DFT results

At the LAK level, diamond (C) shows a unit cell volume of 45.78 Å³, a number of atoms in the cell of 8 and a volume per atom of 5.722 Å³.

According to DFT (r2SCAN), NaFeGe (space group P4/nmm, no. 129) has a unit cell volume (6 atoms) of 115.6 Å³.

According to r²SCAN+SOC, Ta5Mo3 (space group P4/mmm, no. 123) has a unit cell volume of 135.7 Å³ and a number of formula units Z of 1.

According to rVV10, C13H10N4Se5 (space group C2) has a unit cell volume (64 atoms) of 806.3 Å³.

According to r²SCAN+rVV10, Rb4SnO3 (space group Cc) has a unit cell volume (Z = 4) of 796.8 Å³ and a volume per atom of 24.90 Å³.

At the rVV10 level, HfTi3Br10I2 (space group Cm, no. 8) shows a unit cell volume of 973.9 Å³ and a number of formula units Z of 2.

According to DFT-PBE, Mg3HgTe4 (space group R3m) has a unit cell volume (hexagonal axes) of 841.2 Å³ and a number of formula units Z of 3.

At the DFT-PBE level, WTiO4 (space group Cmmm) shows a unit cell volume of 132.2 Å³ and a number of formula units Z of 2.

According to DFT (r2SCAN), Pb4ZnS5 (space group I4) has a unit cell volume of 499.4 Å³, a number of formula units Z of 2 and a volume per atom of 24.97 Å³.

According to DFT (r2SCAN), K3HSe2O8 (space group C2/c, no. 15) has a unit cell volume of 863.5 Å³, a number of atoms in the cell of 56 and a volume per atom of 15.42 Å³.

According to SevenNet-0+D3(BJ) (machine-learned potential), AsSb3Se3Te3 (space group R3m, no. 160) has a unit cell volume (hexagonal axes) of 839.6 Å³, a number of formula units Z of 3 and a volume per atom of 27.99 Å³.

At the DFT-PBEsol level, corundum-type In2O3 (space group R-3c) shows a unit cell volume (hexagonal axes) of 383.7 Å³ and a number of atoms in the cell of 30.

At the DFT (r2SCAN) level, AgCd2AlSe4 (space group Cm, no. 8) shows a unit cell volume (Z = 2) of 428.6 Å³.

At the DFT (r2SCAN) level, Hf16Zr7Ge8MoO64 (space group P-42m) shows a unit cell volume of 1040 Å³ and a number of formula units Z of 1.

At the PET-OMat-S+D3(BJ) (machine-learned potential) level, RuGa3 (space group P42/mnm) shows a unit cell volume of 281.6 Å³ and a number of atoms in the cell of 16.

According to r²SCAN+rVV10, Ba6S5Cl (space group C2/m, no. 12) has a unit cell volume (Z = 2) of 774.2 Å³.